DFT results

| Compound | Space group | Case | Theory | Result | measured |
|---|---|---|---|---|---|
| Ba3BN3 | P4/mmm, No. 123 | - | r2SCAN meta-GGA | density 5.22 g/cm^3; cohesion energy 4.81 eV atom⁻¹ | - |
| Mn6Rb5F17 | Cmmm, No. 65 | - | r2SCAN+U | density 4.23 g/cm^3; energy relative to competing phases 11 meV per atom | - |
| CdCs2O2 | Pbcn, No. 60 | - | r2SCAN+rVV10 | density 5.84 g/cm^3; energy relative to competing phases -26 meV per atom; cohesion energy 3.02 eV atom⁻¹ | - |
| InNbNi2 | Fm-3m, No. 225 | - | r2SCAN meta-GGA | density 9.33 g/cm^3; cohesion energy 4.74 eV atom⁻¹; Fermi-level density of states 0.54 per eV per atom | - |
| Th2O3I2 | P-3m1, No. 164 | - | r2SCAN+rVV10 | density 7.75 g/cm^3; energy relative to competing phases 113 meV per atom; cohesion energy 6.59 eV atom⁻¹ | - |
| In2SrBa2O6 | I4/mmm, No. 139 | - | r2SCAN+rVV10 | density 6.34 g/cm^3; energy relative to competing phases 0 meV per atom; cohesion energy 5.13 eV atom⁻¹ | - |
| α-GeS | - | - | r2SCAN+rVV10 | density 4.15 g/cm^3; energy relative to competing phases 28 meV per atom; cohesion energy 3.84 eV atom⁻¹ | density = 4.24 g/cm³ (orthorhombic), cohesive energy = 715 kJ/mol (heats of formation) |
| Hg2Pt3O8 | C2/m | no spin | r2SCAN meta-GGA | density 11.56 g/cm^3; cohesion energy 3.60 eV atom⁻¹ | - |
| Mn3Mg2Li6O8 | C2, No. 5 | - | r2SCAN meta-GGA | density 3.21 g/cm^3; energy relative to competing phases 79 meV per atom; cohesion energy 4.48 eV atom⁻¹ | - |
| SnVTi | P-3m1, No. 164 | - | r2SCAN meta-GGA | density 6.84 g/cm^3; cohesion energy 4.47 eV atom⁻¹; Fermi-level density of states 1.06 per eV per atom | - |
| NaK2P | P63/mmc, No. 194 | - | r2SCAN+rVV10 | density 1.84 g/cm^3; energy relative to competing phases -24 meV per atom; cohesion energy 2.05 eV atom⁻¹ | - |
| Cs2ZnSiTe4 | C2 | - | r2SCAN+rVV10 | density 4.65 g/cm^3; energy relative to competing phases -7 meV per atom; cohesion energy 3.04 eV atom⁻¹ | - |
| Na2ICl3 | C2/m | - | r2SCAN meta-GGA | density 2.85 g/cm^3; energy relative to competing phases 23 meV per atom; cohesion energy 2.66 eV atom⁻¹ | - |
| NiCs2Br6 | Fm-3m, No. 225 | - | r2SCAN+rVV10 | density 4.66 g/cm^3; energy relative to competing phases 41 meV per atom; cohesion energy 2.87 eV atom⁻¹ | - |
| AlRh | P63/mmc, No. 194 | - | DFT (PBEsol) | density 7.837 g/cm^3; mean NN distance 2.560 Å; a 2.844 Å; lattice parameter c 7.857 Å; average of the 12 shortest interatomic distances from the Rh site 2.702 Å | AlRh (Pm-3m): density = 8.1 g/cm³ (X-ray) |
| CaSbTe2 | P4/mmm, No. 123 | - | r2SCAN+rVV10 | density 5.47 g/cm^3; energy relative to competing phases 105 meV per atom; cohesion energy 3.42 eV atom⁻¹; Fermi-level density of states 0.34 per eV per atom | - |